Calculated properties

With r2SCAN, we obtain for GaAu₆Si (space group P1̄) a states at Fermi level with spin-orbit coupling of 0.34 per eV per atom.